Computed values

Sc5HfC4 in C2/m
functional: DFT (r2SCAN)
electrons per atom (filled shells, Sc 3d): 1.7
electrons per atom (filled shells, Hf 5d): 2.7
electrons per atom (filled shells, C 2p): 3.5
band centre from the Fermi level (filled shells, C 2p): -2.16 eV

K₂CaCdAs₂ in P4̄m2, no. 115
functional: r²SCAN+rVV10
nearest neighbours (Ca–As): 2.86 Å
nearest neighbours (Cd–As): 2.86 Å
nearest neighbours (K–As): 3.39 Å

β-PdZn in P4/mmm, no. 123, (110)-oriented surface
functional: r²SCAN+rVV10
surface energy: 1.81 J/m²

Sc2ZrTiAg8 in I4/mmm
functional: DFT-PBEsol
energy of formation: -0.20 eV per atom

Ag₂HgSiTeS₃ in Cm, no. 8
functional: r²SCAN+rVV10
isochoric specific heat at 298 K: 0.273 J/(g K)

Rb₂Bi₂(SeO₃)₃F₂ in Cm, no. 8
functional: DFT (r2SCAN)
vibrational free energy (50 K): 52 meV/atom
vibrational free energy (100 K): 48 meV/atom
vibrational free energy (200 K): 32 meV/atom
vibrational free energy (298 K): 6 meV/atom
vibrational free energy (600 K): -110 meV/atom
vibrational free energy (1000 K): -321 meV/atom

Na₂HfSnS₄ in P2/m, no. 10
functional: DFT (r2SCAN)
nearest neighbours (Hf–S): 2.53 Å
nearest neighbours (Na–S): 2.81 Å
nearest neighbours (Sn–S): 2.81 Å

MgCd₃O₄ in Pmmm, no. 47, Cd self-interstitial
functional: hybrid DFT (HSE06)
remark: further charges may be stable
transition level above valence band (+2/+1): 1.27 eV
transition level below conduction band (+2/+1): 0.01 eV
transition level above valence band (+1/0): 1.29 eV
transition level below conduction band (+1/0): 0.00 eV

Hg2SO4 in P2/c, -1.2% biaxial strain in the (001) plane
functional: HSE06@PBE
calculated band gap: 3.11 eV

Fr₂KPbF₆ in Fm3̄m, no. 225
functional: DFT (r2SCAN)
net moment: 0.00 μB per atom

Mg₁₄CuBi in P6̄m2, no. 187
functional: DFT (r2SCAN)
electrons per atom (filled shells, Cu 3d): 9.9
band centre from the Fermi level (filled shells, Cu 3d): -2.82 eV
electrons per atom (filled shells, Bi 6s): 2.0
band centre from the Fermi level (filled shells, Bi 6s): -11.54 eV
electrons per atom (filled shells, Bi 6p): 4.6
band centre from the Fermi level (filled shells, Bi 6p): -3.45 eV

In3Ga4Ge2 in P-62m
functional: optB88-vdW
density of states within about 0.2 eV of the Fermi level: 0.386 states/eV per atom